| crystal | space group | theory | result |
|---|---|---|---|
| layered perovskite Nb₂Sr₂O₇ | Cmc2₁ | r²SCAN0 | unit cell volume (44 atoms) 601.5 Å³ |
| SnAgF₆ | I4/mmm | DFT (r2SCAN) | unit cell volume (16 atoms) 291.4 Å³ |
| PtZnO₂ | Pm | DFT (r2SCAN) | unit cell volume 144.5 Å³; number of atoms in the cell 12 |
| AuPt₅Fe₄ | P4/mmm | DFT (r2SCAN) | cell volume V 144.3 Å³; number of formula units Z 1; volume per atom 14.43 Å³ |
| AgGe₂As₃ | Imm2 | DFT (PBEsol) | volume of the unit cell (12 atoms) 284.2 Å³; volume per atom 23.68 Å³ |
| Ca₃BaO₄ | C2/m | rigid-ion Morse (force field) | unit cell volume 242.8 Å³; number of atoms in the cell 16; volume per atom 15.18 Å³ |
| Sn₃Na | Pm3̄m | WC | volume of the unit cell 104.8 Å³; number of formula units Z 1 |
| KCsTe | P4₂/mmc | DFT (r2SCAN) | unit cell volume 323.4 Å³; number of formula units Z 2 |
| PdLi₂Br₆ | R3̄ | DFT-LDA | cell volume (hexagonal axes) 610.5 Å³; number of formula units Z 3; volume per atom 22.61 Å³ |
| LaPt5 | P6/mmm | DFT (r2SCAN) | unit cell volume (6 atoms) 112.0 Å³ |
| MgBa₂ | I4/mmm | vdW-DF3-opt2 | volume of the unit cell (Z = 2) 281.6 Å³ |
| IrBa₄S₆ | R3̄c | DFT (r2SCAN) | unit cell volume (hexagonal axes, 66 atoms) 1794 Å³ |
| Mg₂Li₄P₂Te | P3m1 | r²SCANh | cell volume 173.3 Å³; number of formula units Z 1 |
| Sn₃Pt₂IrRu₃Ti₃ | Imm2 | DFT (PBEsol) | volume of the unit cell 373.0 Å³; number of formula units Z 2 |
| BaLa4Y5 | P-6m2 | DFT (PBE) | unit cell volume 360.4 Å³; number of formula units Z 1; volume per atom 36.04 Å³ |
| Cd2HgO3 | Imm2 | SevenNet-0 (machine-learned potential) | conventional cell volume (12 atoms) 210.1 Å³ |
| Fe₅MoHf₂B₂ | P4/mbm | DFT (r2SCAN) | volume of the conventional unit cell (Z = 2) 231.4 Å³ |
| MnLiAs | P4/nmm | DFT (PBE) | unit cell volume 105.1 Å³; number of formula units Z 2 |
| Ir₄VSc₃ | R3̄m | DFT (PBEsol) | unit cell volume (hexagonal axes, 24 atoms) 374.7 Å³; volume per atom 15.61 Å³ |
| K2AgSbBr6 | Fm-3m | DFT (PBEsol) | conventional cell volume (Z = 4) 1334 Å³ |
| Y₅LaAs₆ | C2/m | DFT (PBEsol) | unit-cell volume (24 atoms) 589.6 Å³; volume per atom 24.57 Å³ |
| Ba3Hf2O7 | I4/mmm | DFT (r2SCAN) | cell volume V (Z = 2) 380.0 Å³ |
| Ni₂SeO | P4/mmm | DFT (PBEsol) | volume of the unit cell (4 atoms) 48.42 Å³ |
| Ni₃C | P6₃22 | DFT (PBEsol) | cell volume V (Z = 2) 75.78 Å³ |